First-principles data

When Zn2PtY3 (#123) is calculated with PET-OMat-S (machine-learned potential), the elastic modulus C44 is 37.64 GPa, the max. Γ phonon freq. (computed cell) is 175.8 cm^-1, the ν (Hill average) is 0.290, the longitudinal sound speed in the polycrystalline material is 3.993 km/s, the shear sound speed (polycrystalline) is 2.173 km/s and the Debye temperature from elastic constants is 256.4 K.
When InGa5P6 (P31m) is calculated with GFN1-xTB (tight binding), the elastic modulus C44 is 30.48 GPa, the ν (Hill average) is 0.277, the estimated Vickers hardness (empirical correlation) is 5.662 GPa, the longitudinal sound speed in the polycrystalline material is 5.563 km/s, the shear sound speed (polycrystalline) is 3.091 km/s and the Debye temperature from elastic constants is 361.0 K.
When Al2Ru2La (#139) is calculated with HSE06 (remark: doubtful: the cell is unstable against strain in DFT), the elastic modulus C44 is 17.91 GPa, the ν (Hill average) is 0.335, the longitudinal sound speed in the polycrystalline material is 4.693 km/s, the shear sound speed (polycrystalline) is 2.340 km/s and the Debye temperature from elastic constants is 292.9 K.
When AlAu7 (#139) is calculated with EAM (force field), the elastic modulus C44 is 39.07 GPa, the ν (Hill average) is 0.416, the longitudinal sound speed in the polycrystalline material is 3.275 km/s, the shear sound speed (polycrystalline) is 1.239 km/s and the Debye temperature from elastic constants is 162.8 K.
We ran SevenNet-0+D3(BJ) (machine-learned potential) on AuBa2O2F (#166) and found that its elastic modulus C44 is 8.60 GPa, its ν (Hill average) is 0.417, its longitudinal sound speed in the polycrystalline material is 3.060 km/s, its shear sound speed (polycrystalline) is 1.155 km/s and its Debye temperature from elastic constants is 137.1 K.
We ran SevenNet-l3i5+D3(BJ) (machine-learned potential) on tetragonal TiSnO3 (#99) and found that its elastic modulus C44 is 26.43 GPa, its ν (Hill average) is 0.270, its longitudinal sound speed in the polycrystalline material is 4.688 km/s, its shear sound speed (polycrystalline) is 2.631 km/s and its Debye temperature from elastic constants is 367.8 K.
We ran PET-OMat-S (machine-learned potential) on PbZnRh4Sc2 (#166) and found that its elastic modulus C44 is 54.17 GPa, its ν (Hill average) is 0.316, its longitudinal sound speed in the polycrystalline material is 4.773 km/s, its shear sound speed (polycrystalline) is 2.474 km/s and its Debye temperature from elastic constants is 324.8 K.
We ran MACE-MPA-0 (machine-learned potential) on ZnCd4O5 (#79) and found that its elastic modulus C44 is 46.89 GPa, its ν (Hill average) is 0.342, its longitudinal sound speed in the polycrystalline material is 4.827 km/s, its shear sound speed (polycrystalline) is 2.368 km/s and its Debye temperature from elastic constants is 337.3 K.
We ran PET-OMAD-S (machine-learned potential) on Al3W4 (#139) and found that its elastic modulus C44 is 107.1 GPa, its ν (Hill average) is 0.327, its longitudinal sound speed in the polycrystalline material is 4.887 km/s, its shear sound speed (polycrystalline) is 2.477 km/s and its Debye temperature from elastic constants is 333.5 K.
We ran PET-OMat-S (machine-learned potential) on Al3PtPd2 (#123) and found that its elastic modulus C44 is 77.17 GPa and its ν (Hill average) is 0.364.
When Pt3Sc2Mg2 (#166) is calculated with PET-MAD-S 1.6 (machine-learned potential), the elastic modulus C44 is 38.56 GPa, the ν (Hill average) is 0.314, the longitudinal sound speed in the polycrystalline material is 4.065 km/s, the shear sound speed (polycrystalline) is 2.116 km/s and the Debye temperature from elastic constants is 266.2 K.
When NiIr2Mo3 (#187) is calculated with PET-OMat-S (machine-learned potential), the elastic modulus C44 is 114.4 GPa, the ν (Hill average) is 0.329, the longitudinal sound speed in the polycrystalline material is 5.238 km/s, the shear sound speed (polycrystalline) is 2.644 km/s and the Debye temperature from elastic constants is 361.9 K.
We ran PBEsol on YNiSb (P63/mmc) and found that its elastic modulus C44 is 51.29 GPa, its ν (Hill average) is 0.314, its longitudinal sound speed in the polycrystalline material is 4.598 km/s, its shear sound speed (polycrystalline) is 2.394 km/s and its Debye temperature from elastic constants is 292.1 K.
When ZnAg9 (#83) is calculated with SevenNet-0 (machine-learned potential), the elastic modulus C44 is 18.58 GPa, the ν (Hill average) is 0.424, the longitudinal sound speed in the polycrystalline material is 3.322 km/s, the shear sound speed (polycrystalline) is 1.207 km/s and the Debye temperature from elastic constants is 156.4 K.
When GaNi2Ba (#166) is calculated with SevenNet-0 (machine-learned potential), the elastic modulus C44 is 11.23 GPa, the max. Γ phonon freq. (computed cell) is 225.8 cm^-1, the ν (Hill average) is 0.317, the longitudinal sound speed in the polycrystalline material is 3.609 km/s, the shear sound speed (polycrystalline) is 1.870 km/s and the Debye temperature from elastic constants is 222.9 K.
We ran SevenNet-l3i5 (machine-learned potential) on Cd3Hg2SSe4 (R3m) and found that its elastic modulus C44 is 11.92 GPa, its ν (Hill average) is 0.364, its longitudinal sound speed in the polycrystalline material is 3.232 km/s, its shear sound speed (polycrystalline) is 1.493 km/s and its Debye temperature from elastic constants is 162.0 K.
We ran PET-OMat-S (machine-learned potential) on In2LaNaI6 (#146) and found that its elastic modulus C44 is 4.36 GPa, its ν (Hill average) is 0.370, its longitudinal sound speed in the polycrystalline material is 1.919 km/s, its shear sound speed (polycrystalline) is 0.870 km/s and its Debye temperature from elastic constants is 81.04 K.
When InLaAl2Si (#107) is calculated with PET-OMat-S (machine-learned potential) (remark: doubtful: it relaxed to a cell whose proportions differ from the given one's by over 8%), the elastic modulus C44 is 13.79 GPa and the ν (Hill average) is 0.385.
When Ga2AsBi (I-42d) is calculated with PET-OMat-S (machine-learned potential), the elastic modulus C44 is 36.12 GPa, the max. Γ phonon freq. (computed cell) is 229.0 cm^-1, the ν (Hill average) is 0.238, the longitudinal sound speed in the polycrystalline material is 3.600 km/s, the shear sound speed (polycrystalline) is 2.111 km/s and the Debye temperature from elastic constants is 228.6 K.
We ran EAM (force field) on Co8Fe (#139) and found that its elastic modulus C44 is 97.65 GPa, its ν (Hill average) is 0.352, its longitudinal sound speed in the polycrystalline material is 5.304 km/s, its shear sound speed (polycrystalline) is 2.534 km/s and its Debye temperature from elastic constants is 379.2 K.
We ran CHGNet 0.3.0 (machine-learned potential) on Nb2HfBaO8 (#164) and found that its elastic modulus C44 is 5.22 GPa, its ν (Hill average) is 0.403, its longitudinal sound speed in the polycrystalline material is 3.447 km/s, its shear sound speed (polycrystalline) is 1.388 km/s and its Debye temperature from elastic constants is 176.1 K.
When GaFeMo2N (#123) is calculated with PET-OMat-S (machine-learned potential), the elastic modulus C44 is 95.03 GPa, the ν (Hill average) is 0.292, the longitudinal sound speed in the polycrystalline material is 6.343 km/s, the shear sound speed (polycrystalline) is 3.438 km/s and the Debye temperature from elastic constants is 488.4 K.
We ran HSE06 on LiRhNiIn (F-43m) and found that its elastic modulus C44 is 64.64 GPa, its ν (Hill average) is 0.331, its longitudinal sound speed in the polycrystalline material is 4.747 km/s, its shear sound speed (polycrystalline) is 2.386 km/s and its Debye temperature from elastic constants is 330.9 K.
When YIn2Al (P4/mmm) is calculated with vdW-DF2, the elastic modulus C44 is 20.84 GPa, the ν (Hill average) is 0.298, the longitudinal sound speed in the polycrystalline material is 3.557 km/s, the shear sound speed (polycrystalline) is 1.908 km/s and the Debye temperature from elastic constants is 215.5 K.